Simulation summary

- Ba2InGa4Al3 [P-4m2]: DFT (r2SCAN) color coordinate L* 82, CIELAB a* 0.00, CIE 1976 b* coordinate -3, colour coordinate C* (CIELAB) 3
- Tl2CuAsO4 [P21/c]: DFT (r2SCAN) zz component of the Cu electric-field-gradient tensor in its principal axis system -8.29 ×10²¹ V/m², (V$_{xx}$ − V$_{yy}$)/V$_{zz}$ at the Cu site 0.63, magnitude of the Cu quadrupole coupling constant 44.1 MHz, highest NQR transition frequency for Cu 23.4 MHz, zz component of the As electric-field-gradient tensor in its principal axis system 3.71 ×10²¹ V/m², (V$_{xx}$ − V$_{yy}$)/V$_{zz}$ at the As site 0.71
- Zr$_3$IrCoNiAl$_3$ [#189]: hybrid DFT (HSE06) (remark: doubtful: it includes the strain energy of another functional's geometry) ΔE relative to the P$\bar{6}$ configuration 1.797 meV/atom
- B$_7$P$_2$As$_3$Sb$_2$ [#160], +1.2% biaxial strain in the (11-20) plane: PET-MAD-S 1.6 (machine-learned potential) lowest zone-center optical phonon frequency (negative if imaginary) 63.37 1/cm
- C$_{12}$H$_{16}$N$_2$O$_{12}$ [#2]: r2SCAN+rVV10 modulus of elasticity in shear 10.6 GPa, E-modulus 27.5 GPa, Poisson ratio 0.29, mass per unit volume 1.75 g/cm3, bulk modulus −V(∂P/∂V) 17.7 GPa, elastic anisotropy (universal index) 10
- RbTlZn$_2$As$_2$ [#164], on the lattice of RbTlZn2Sb2: PET-OMat-S (machine-learned potential) compression modulus 12 GPa
- NaLaUS$_4$ [#74]: r2SCAN+rVV10 shifted to the HSE06 gap refractive index n (λ → ∞) 2.21, electronic dielectric constant 4.89, refractive index at 589 nm 2.51, optical birefringence (λ → ∞) 0.306, birefringence Δn at 589 nm 0.668, absorption threshold for vertical transitions at α = 1 μm⁻¹ 2.36 eV
- YCu6Ge2 [P4/mmm]: DFT (r2SCAN) reflectance at a wavelength of 450 nm 52 %, reflectance at a wavelength of 550 nm 56 %, reflectance at a wavelength of 633 nm 61 %, reflectance at a wavelength of 650 nm 62 %
- Sc$_6$AlTe$_2$ [#189]: DFT (r2SCAN) interband ε$_2$ at 3 eV 8.9, interband ε$_2$ at 5 eV 10
- Rb2CeNpN4 [P2/m], 237Np Mössbauer spectrum: DFT (r2SCAN) isomer shift (IS) at the Np site relative to NpAl$_2$ -44 mm/s
- Cs4NaPbNS3 [P-1]: DFT (r2SCAN) mass per unit volume 3.58 g/cm3, signed distance to the hull of all other phases (positive above) 82 meV/atom, cohesive energy 2.99 eV per atom
- Sc3Rh2PtGa3 [P-62m]: DFT (r2SCAN) resistivity–mean free path product along the worst axis 17.3 ×10⁻¹⁶ Ω m²
- amorphous Ge$_{14}$As$_{26}$S$_{60}$: r2SCAN+rVV10 (remark: a learned potential made the glass; its conductivities tend to be high) Cahill-Pohl minimum thermal conductivity at 300 K 0.32 W/m·K, high-temperature amorphous limit of thermal conductivity (Cahill–Pohl) 0.32 W/m·K, longitudinal elastic wave speed 2.52 km/s, transverse sound velocity v$_t$ 1.37 km/s
- Ba$_2$ZrTiSe$_6$ [#225]: DFT (PBEsol) (remark: without LO-TO splitting) highest-frequency Γ mode without LO–TO splitting 271 1/cm
- CsPrCr$_2$O$_8$ [#164]: r2SCAN shifted to the HSE06 gap (remark: 4f levels left out) absorption threshold for vertical transitions at α = 1 μm⁻¹ 4.18 eV, calculated absorption threshold measured from the band-gap energy 0.08 eV, absorption threshold for vertical transitions at α = 10 μm⁻¹ 4.26 eV, linear absorption coefficient (direct transitions, 589 nm) 0.00 per μm, ideal solar cell efficiency for a 0.5 μm thick absorber with direct absorption only 0.0 %
- Ba$_{13}$In$_2$ [#2]: DFT (r2SCAN) (remark: metallic, and in good metals electrons carry most of the heat) Pugh ratio (K/G) 1.79, v$_l$ 2.08 km/s, transverse sound velocity 1.18 km/s, Debye velocity 1.31 km/s, θ$_{Debye}$ 101 K, glass limit of κ$_{lat}$ 0.16 W/m·K
- MgFeAlO$_4$ [#91]: r2SCAN+U single-crystal elastic constant C11 344 GPa, single-crystal elastic constant C12 100 GPa, single-crystal elastic constant C13 152 GPa, single-crystal elastic constant C33 281 GPa, single-crystal elastic constant C44 123 GPa, single-crystal elastic constant C66 70.2 GPa
- NaBe4SbO7 [P63mc], (0001) surface, ending in Sb over 4 O and, on the other side, ending in Be over NaO3: DFT (r2SCAN) average surface energy 2.53 J/m2, azimuthally averaged mean surface stress (tensile > 0) 0.0 N/m
- MnVF5·2H2O [Imma]: r2SCAN+U (remark: without LO-TO splitting) highest-frequency Γ mode without LO–TO splitting 3641 1/cm
- Cd$_2$GeSiAs$_4$ [#82], hydrogen interstitial defect: the study of a defect (r2SCAN+rVV10, against HSE06's band edges) defect formation energy for a midgap Fermi level, minimized over the allowed atomic chemical potentials 1.52 eV
- wurtzite CdS [P63mc], interstitial Cd, in the growth that favours it most: r2SCAN+rVV10 with HSE06 band edges (remark: further charges may be stable) defect formation energy at the valence band maximum (q = +2) -1.48 eV, defect formation energy at the valence band maximum (q = +1) 0.33 eV, defect formation energy at the valence band maximum (q = 0) 2.33 eV
- CuCoAuSe$_3$ [#14]: r2SCAN+rVV10 formation energy per atom -0.20 eV per atom
- Zn$_{0.75}$Mg$_{0.25}$O–ZnO heterointerface, pseudomorphic on GaN(0001): HSE06 + SOC (remark: this method failed a lab check: barrier for holes) valence band lineup (Zn0.75Mg0.25O measured from ZnO) -0.225 eV
- GaN (0001) with an IrGe overlayer: DFT (r2SCAN) areal energy density of the interface 1.56 J/m2